formula	space group	system	functional	remark	largest displacement of a host atom [Å]
NbW₂MoS₈	Pmm2	neutral native niobium interstitial (Nbᵢ), 24-atom host supercell	r2SCAN+D3(BJ)	doubtful: the cells may differ in a second way, such as a distortion that only some of them made, so their differences needn't come from the stated change	0.970
CsMnBiCl₆	P312	neutral native cesium interstitial (Csᵢ), 27-atom host supercell	PBEsol	-	0.578
TaWMo₂Se₈	Cm	neutral native molybdenum interstitial (Moᵢ), 24-atom host supercell	r2SCAN+rVV10	doubtful: the cells may differ in a second way, such as a distortion that only some of them made, so their differences needn't come from the stated change	1.001
HfFeGe	P4/nmm	neutral native hafnium interstitial (Hfᵢ), 24-atom host supercell	r2SCAN	-	0.310
WMo₂VTe₈	P3m1	neutral native tellurium interstitial (Teᵢ), 36-atom host supercell	r2SCAN+rVV10	doubtful: the cells may differ in a second way, such as a distortion that only some of them made, so their differences needn't come from the stated change	1.856
YSc₂AlC	P4/mmm	neutral native aluminum interstitial (Alᵢ), 30-atom host supercell	r2SCAN	-	1.147
Zr4CO	Pnc2	neutral Zr interstitial, 24-atom cell	r2SCAN	-	0.534
BaAg₂SiSTe₃	P1	neutral sulfur on the silicon site (S_Si), 32-atom host supercell	PBEsol	-	0.349
rock-salt scandium nitride	Fm3̄m	neutral carbon interstitial defect (Cᵢ), 32-atom host supercell	PBEsol	-	0.574
Ti₈GaC₄	I4/m	neutral native carbon interstitial (Cᵢ), 26-atom host supercell	r2SCAN	-	0.312
La₂AuGa₇	P4̄m2	neutral carbon interstitial defect (Cᵢ), 30-atom host supercell	r2SCAN	-	0.353
ZrPtSi₂	P2₁/m	neutral native silicon interstitial (Siᵢ), 32-atom host supercell	r2SCAN	-	0.817